Calculations on tetragonal V2Cu2BaO8 (No. 122) with r2SCAN+U yield a total spin moment of 0.00 μB/formula unit.

With DFT (LDA), we obtain for tetragonal Ni2UB2C (No. 139) a total spin moment of 0.00 μB/formula unit.

With WC, we obtain for L12 Ni3Co (Pm-3m) a total spin moment of 3.73 μB/formula unit.

With r2SCAN+rVV10, we obtain for cubic NiBaSb3 (No. 221) a total spin moment of 0.00 μB/formula unit.

Calculations on orthorhombic BeBi2O4 (No. 70) with r2SCANh yield a total spin moment of 0.00 μB/formula unit.

With DFT-r2SCAN, we obtain for monoclinic Cu2Ni5Co2 (No. 12) a total spin moment of 6.9 μB/formula unit.

Calculations on YSc2Rh3Ni6 (C2/m) with HSE12 (remark: doubtful: it relaxed to a cell whose proportions differ from the given one's by over 8%; another spin order may be lower) yield a total spin moment of 4.04 μB/formula unit.

With DFT-r2SCAN, we obtain for orthorhombic NiFeH4 (No. 65) (remark: another spin order may be lower) a total spin moment of 2.76 μB/formula unit.

With r2SCAN+rVV10, we obtain for monoclinic RuNaTeO6 (No. 13) a total spin moment of 3.00 μB/formula unit.

Calculations on CuAlF6 (R-3) with DFT-PBEsol yield a total spin moment of 2.0 μB/formula unit.

With DFT-r2SCAN, we obtain for orthorhombic AlCuTe2 (No. 33) a total spin moment of 0.00 μB/formula unit.

With r2SCAN+rVV10, we obtain for monoclinic Ta16CsTe3Se5 (No. 8) a total spin moment of 0.00 μB/formula unit.

Calculations on Fe2Pt2Al (C2/m) with LDA (VWN) (remark: another spin order may be lower) yield a total spin moment of 5.31 μB/formula unit.

With DFT-r2SCAN, we obtain for triclinic Mo2Zr2Si (No. 2) a total spin moment of 0.00 μB/formula unit.

With DFT-r2SCAN, we obtain for tetragonal Tc2SrK2O5F2 (No. 129) a total spin moment of 0.00 μB/formula unit.

Calculations on tetragonal CuMnTe2 (No. 123) with DFT-r2SCAN (remark: another spin order may be lower) yield a total spin moment of 4.38 μB/formula unit.

Calculations on orthorhombic Mn2CaNAs (No. 63) with DFT (LDA) (remark: not the ground state) yield a total spin moment of 2.53 μB/formula unit.

Calculations on monoclinic BePb7I16 (No. 8) with r2SCAN+rVV10 yield a total spin moment of 0.00 μB/formula unit.

Calculations on orthorhombic CrAlSe3 (No. 62) with DFT-r2SCAN yield a total spin moment of 3.0 μB/formula unit.

Calculations on monoclinic Ga2InN3 (No. 9) with DFT-r2SCAN yield a total spin moment of 0.00 μB/formula unit.

With DFT-r2SCAN, we obtain for Ba3AuH5 (P63/mmc) a total spin moment of 0.00 μB/formula unit.

With DFT-PBEsol, we obtain for trigonal Fe2SrBa3S9 (No. 156) (remark: not the ground state) a total spin moment of 0.05 μB/formula unit.

With r2SCAN+U, we obtain for rhombohedral VCr3O6 (No. 146) a total spin moment of 1.0 μB/formula unit.

Calculations on monoclinic Co2ClF3 (No. 12) with r2SCAN+U+rVV10 yield a total spin moment of 0.00 μB/formula unit.